CaNbGe3 in P63/mmc
functional: r2SCAN
volume per atom: 20 Å³/atom

MgZn2Se3 in Cc
functional: ensemble Monte Carlo (on r²SCAN's valleys corrected by HSE06)
relative decrease in electron velocity between the peak-velocity field and twice that field: 34 %
electron peak velocity v_peak: 1.82 10⁷ cm/s
field required for 90% of maximum electron velocity: 34 kV/cm
MC-simulated electron mobility μn along the applied field: 610 cm²/Vs
electron peak-velocity field: 44 kV/cm
ensemble-averaged electron energy at a field strength of 100 kV/cm: 0.974 eV

Ac₂GeBr₂ in P-3m1, trigonal
functional: r²SCAN+rVV10 shifted to the HSE06 gap
index of refraction at 589 nm for light polarized perpendicular to the c-axis: 2.33
refractive index nc at 589 nm: 3.11

L21 TmCu₂In
functional: r2SCAN
interband ε2 at 0.5 eV: 18
interband ε2 at 0.75 eV: 14
interband ε2 at 1 eV: 25
interband ε2 at 1.25 eV: 25
interband ε2 at 1.5 eV: 21
interband ε2 at 2 eV: 16

GaAl₂As₃ in I-4m2, tetragonal, -2% uniaxial strain along [001]
functional: PET-MAD-S 1.6 (machine-learned potential)
strain energy per atom: 1.990 meV/atom
uniaxial normal stress (compression negative): -1.370 GPa

rock-salt LaS in Fm-3m, neutral La vacancy, 32-atom cell, S-rich
functional: r²SCAN+SOC
remark: doubtful: it includes the strain energy of another functional's geometry
defect formation energy: -2.4 eV

Y₃Zn₂Ga in C2/m, monoclinic
functional: r2SCAN
incompressibility: 68 GPa

MgRuIr₆ in P4/mmm, tetragonal, 193Ir Mössbauer spectrum
functional: r2SCAN
mean IS (vs. metallic Ir): 0.38 mm/s

selenious anhydride (SeO₂) in P2₁2₁2₁, orthorhombic
functional: r²SCAN+rVV10
theoretical density: 4.26 g/cm3
energy relative to the most stable decomposition products: 24 meV/atom
cohesive energy per atom: 3.53 eV atom⁻¹
lab value: SeO2 (selenolite, P42/mbc): density = 4.16 g/cm³ (calculated from X-ray cell)

C₁₆H₁₄CdN₄O₂Se₂ in P2₁/c, monoclinic
functional: r²SCAN+rVV10
band-gap shift per unit pressure: -106 meV/GPa
theoretical band gap volume deformation potential: 1.07 eV
theoretical direct band gap deformation potential ∂Eg,dir/∂ln V: 0.82 eV
bulk modulus B: 10.1 GPa

AuCd-type MoPt, -1.5% biaxial strain in the (001) plane
functional: r2SCAN
theoretical bandgap energy: 0.0 eV

CsLiRuF₆ in P312, trigonal
functional: r2SCAN
number of electrons in occupied 5p states per Cs atom: 6.0
cesium 5p band centre (filled states only, valence band top at zero): -7.18 eV
number of electrons in occupied 4d states per Ru atom: 5.6
ruthenium 4d band centre (filled states only, valence band top at zero): -4.06 eV
number of electrons in occupied 2p states per F atom: 5.6
fluorine 2p band centre (filled states only, valence band top at zero): -4.80 eV

CaInGaBi in Pmmm, orthorhombic
functional: r²SCAN+rVV10
number of electrons in occupied 5s states per In atom: 1.4
occupied In 5s band centre relative to EF: -5.00 eV
number of electrons in occupied 5p states per In atom: 2.0
number of electrons in occupied 4s states per Ga atom: 1.6
occupied Ga 4s band centre relative to EF: -5.38 eV
number of electrons in occupied 4p states per Ga atom: 2.0

Rh₅IrS₈ in F-43m, cubic
functional: r2SCAN
unscreened Drude plasma energy: 3.00 eV
lowest volume plasmon energy Ep: 5.87 eV
solar absorptance of an opaque sample: 48 %
T_vis of a 10 nm film: 26 %
mean imaginary part of the interband dielectric function from 800 to 2500 nm: 14

cubic Mn₂FeGa, (110)-oriented surface, 4.0 Å film
functional: LDA
magnetic moment: 2.2 μ_B/atom

Ni3PtAl8 in Pm-3m
functional: EAM (force field)
volume per atom: 17 Å³/atom